(010)-oriented PtSeTe surface (space group C2/m, monoclinic), 8.0 Å film by DFT-PBEsol → work function 5.02 eV
(10-10)-oriented CePt2B surface (space group P6_222, hexagonal), terminated by Pt over Ce2B2 by DFT-r2SCAN → work function 3.10 eV
(10-10)-oriented Mg3In surface (space group P6_3/mmc, hexagonal) by DFT (LDA) → work function 4.03 eV
La2AgSi2 (space group C2/m), (010) surface, 4.4 Å film by DFT-PBEsol → work function 2.64 eV